DFT results

When NpSr2Rb3O6 (space group C2/m, monoclinic) is calculated with DFT-r2SCAN, the energy above hull is 0.0 meV/atom, the cohesive energy is 4.90 eV/atom, the density is 5.68 g/cm³ and the formation energy with spin-orbit coupling is -2.643 eV/atom.
We ran DFT-r2SCAN on Ga2RaO4 (space group P6_322, hexagonal) and found that its energy above hull is 8 meV/atom, its cohesive energy is 5.04 eV/atom, its density is 6.18 g/cm³ and its formation energy with spin-orbit coupling is -2.397 eV/atom.
We ran DFT-r2SCAN on Zn2LiRbO3 (space group P4_2/mnm, tetragonal) and found that its energy above hull is 0.0 meV/atom, its cohesive energy is 3.65 eV/atom and its density is 4.96 g/cm³.
When Mo2TaO6 (space group P4_2nm, tetragonal) is calculated with r2SCAN+U, the energy above hull is 16 meV/atom, the density is 7.30 g/cm³ and the formation energy with spin-orbit coupling is -2.483 eV/atom.
When BaMo2O14P3 (space group Cc, monoclinic) is calculated with r2SCAN+U, the energy above hull is 0.0 meV/atom and the density is 3.94 g/cm³.
We ran DFT-r2SCAN on half-Heusler PbNiTi and found that its energy above hull is 0.0 meV/atom, its cohesive energy is 4.35 eV/atom, its density is 9.64 g/cm³ and its formation energy with spin-orbit coupling is -0.300 eV/atom.
When KSeBr3 (space group P2_1/m, monoclinic) is calculated with r2SCAN+rVV10, the energy above hull is 70 meV/atom, the cohesive energy is 2.46 eV/atom and the density is 3.75 g/cm³.
We ran r2SCAN+rVV10 on RbCeCuSe3 (space group Cmcm) and found that its energy above hull is 0.0 meV/atom, its cohesive energy is 4.38 eV/atom and its density is 5.29 g/cm³.
When Lu2CaO4 (space group Pnma, orthorhombic) is calculated with DFT-r2SCAN, the energy above hull is 32 meV/atom, the cohesive energy is 6.80 eV/atom and the density is 8.20 g/cm³. Experimentally, it has a density of 8.09 g/cm³ (CaFe2O4 type, single crystal, X-ray diffraction).
When BiHo2Tl3Te6 (space group C2/m, monoclinic) is calculated with r2SCAN+rVV10 (remark: 4f levels left out), the energy above hull is 6 meV/atom, the density is 7.77 g/cm³ and the formation energy with spin-orbit coupling is -0.876 eV/atom.
We ran r2SCAN+rVV10 on Sc2CaI6 (space group P-1, triclinic) and found that its energy above hull is 12 meV/atom, its cohesive energy is 3.63 eV/atom, its density is 4.60 g/cm³ and its formation energy with spin-orbit coupling is -1.458 eV/atom.
We ran DFT-r2SCAN on NaCm(SO4)2 (space group P-1, triclinic) and found that its energy above hull is 0.0 meV/atom, its cohesive energy is 4.98 eV/atom, its density is 5.05 g/cm³, its net moment is 0.00 μB per formula unit and its formation energy with spin-orbit coupling is -2.178 eV/atom.
When Tm3NdLi4Se8 (space group R-3m, rhombohedral) is calculated with DFT-r2SCAN, the energy above hull is 7 meV/atom and the density is 5.90 g/cm³.
When MgPdPt2O6 (space group Cmmm) is calculated with DFT-r2SCAN, the energy above hull is 0.0 meV/atom, the cohesive energy is 4.57 eV/atom, the density is 9.20 g/cm³ and the formation energy with spin-orbit coupling is -1.160 eV/atom.
When NaCrPuO6 (space group P21/c) is calculated with DFT-r2SCAN, the energy above hull is 12 meV/atom, the cohesive energy is 5.14 eV/atom, the density is 5.33 g/cm³ and the formation energy with spin-orbit coupling is -2.396 eV/atom.
We ran DFT-r2SCAN on LiP4N7 (space group Pmn2_1, orthorhombic) and found that its energy above hull is 17 meV/atom, its cohesive energy is 4.65 eV/atom and its density is 2.77 g/cm³.
When CdEr2S4 (space group Fd-3m, cubic) is calculated with DFT-r2SCAN (remark: 4f levels left out), the energy above hull is 0.0 meV/atom and the density is 5.51 g/cm³. Experiment gives it a density of 5.47 g/cm³ (spinel, X-ray density).
When TlH2Br3 (space group C2/c, monoclinic) is calculated with r2SCAN+rVV10, the energy above hull is 21 meV/atom, the cohesive energy is 2.39 eV/atom, the density is 5.08 g/cm³ and the formation energy with spin-orbit coupling is -0.446 eV/atom.
When AlReGe (space group I4mm, tetragonal) is calculated with DFT-r2SCAN, the energy above hull is 0.0 meV/atom, the cohesive energy is 5.27 eV/atom, the density is 11.12 g/cm³ and the formation energy with spin-orbit coupling is -0.230 eV/atom.
We ran r2SCAN+rVV10 on alpha-Sb2O3 and found that its energy above hull is 0.0 meV/atom, its cohesive energy is 4.27 eV/atom, its density is 5.67 g/cm³ and its formation energy with spin-orbit coupling is -1.431 eV/atom. Experiment gives Sb2O3 (Fd-3m) a density of 5.58 g/cm³ (senarmontite) and a formation enthalpy of -344.3 kcal/mol for Sb4O6 (senarmontite, 298 K). Experiment gives Sb2O3 (phase not stated) a cohesive energy of 4.14 eV per atom (heats of formation).
When ScYRb2Se4 (space group P2/m, monoclinic) is calculated with r2SCAN+rVV10, the energy above hull is 10 meV/atom, the cohesive energy is 4.57 eV/atom and the density is 4.49 g/cm³.
We ran DFT-r2SCAN on FeMnRb2H6 (space group P-3m1, trigonal) and found that its energy above hull is 0.0 meV/atom, its cohesive energy is 2.55 eV/atom and its density is 3.21 g/cm³.
When C7H6CuIN4 (space group P-1) is calculated with r2SCAN+rVV10, the energy above hull is 237 meV/atom, the cohesive energy is 4.87 eV/atom, the density is 2.56 g/cm³ and the formation energy with spin-orbit coupling is 0.017 eV/atom.
When CH3NH3AsO2·H2O (space group P2_1, monoclinic) is calculated with r2SCAN+rVV10, the energy above hull is 66 meV/atom, the cohesive energy is 3.76 eV/atom and the density is 2.03 g/cm³.
We ran r2SCAN+rVV10 on C8H4CuN2O4 (space group Pnma, orthorhombic) and found that its energy above hull is 333 meV/atom, its cohesive energy is 5.31 eV/atom and its density is 2.28 g/cm³.
We ran DFT-r2SCAN on MgCa2O3 (space group P-3m1, trigonal) and found that its energy above hull is 80 meV/atom, its cohesive energy is 5.46 eV/atom and its density is 3.45 g/cm³.
When AuPClF3 (space group Pnma) is calculated with r2SCAN+rVV10, the energy above hull is 0.0 meV/atom, the cohesive energy is 3.79 eV/atom, the density is 4.95 g/cm³ and the formation energy with spin-orbit coupling is -1.896 eV/atom.
When RbLaGeC4N8 (space group I-4, tetragonal) is calculated with DFT-r2SCAN, the energy above hull is 32 meV/atom, the cohesive energy is 5.59 eV/atom and the density is 2.99 g/cm³.
When Tl2NaCsI4 (space group P2/m, monoclinic) is calculated with r2SCAN+rVV10, the energy above hull is 69 meV/atom, the cohesive energy is 2.67 eV/atom, the density is 5.08 g/cm³ and the formation energy with spin-orbit coupling is -1.062 eV/atom.
We ran r2SCAN+rVV10 on Ga4InCuSe8 (space group P-42m, tetragonal) and found that its energy above hull is 8 meV/atom, its cohesive energy is 3.54 eV/atom and its density is 5.35 g/cm³.
We ran DFT-r2SCAN on KLi2As (space group Pmmn) and found that its energy above hull is 0.0 meV/atom, its cohesive energy is 2.44 eV/atom and its density is 2.28 g/cm³.
We ran r2SCAN+rVV10 on In3ZnK3Br8 (space group R-3m, rhombohedral) and found that its energy above hull is 90 meV/atom, its cohesive energy is 2.83 eV/atom and its density is 3.58 g/cm³.